Simulation summary

orthorhombic MnOF (space group No. 59) was studied in r²SCAN+rVV10 (remark: the magnetic order is undecided), where its magnetic moment per formula unit equals 0.00 μB.

monoclinic NbTiHf<sub>2</sub>O<sub>8</sub> (space group No. 8) was studied in PW91 (remark: another spin order may be lower), where its total spin moment equals 0.98 μB per formula unit.

orthorhombic Cu<sub>3</sub>PSe<sub>2</sub>S<sub>2</sub> (space group No. 31) was studied in r2SCAN, where its total spin moment equals 0.00 μB/formula unit.

monoclinic Fe<sub>4</sub>La<sub>8</sub>O<sub>17</sub> (space group No. 5) was studied in r2SCAN (remark: another spin order may be lower), where its magnetic moment equals 1.57 μB per formula unit.

Within r2SCAN, Sn2O3 (space group R3m) is found to have a magnetic moment per formula unit of 0.00 μB.

tetragonal BeLi<sub>2</sub>SiO<sub>4</sub> (space group No. 82) was studied in r2SCAN, where its magnetic moment equals 0.00 μB/formula unit.

Within HSEsol, TlCu11Nb4Te16 (space group I-42m) is found to have a net magnetic moment of 0.00 μB per formula unit.

Within r²SCAN+rVV10, monoclinic ZnCsBr<sub>3</sub> (space group No. 12) is found to have a magnetic moment per formula unit of 0.00 μB.

tetragonal ZnEuSi<sub>2</sub> (space group No. 141) was studied in PBE+U, where its total spin moment equals 0.00 μB/formula unit.

Within r2SCAN, CsNa4LiLu10O18 (space group C2/m) is found to have a total magnetic moment per formula unit of 0.00 μB.

orthorhombic GaAcH (space group No. 63) was studied in r2SCAN, where its magnetic moment equals 0.00 μB per formula unit.

Within r²SCAN+rVV10, Rb2LiScCl6 (space group Fm-3m) is found to have a total spin moment of 0.00 μB per formula unit.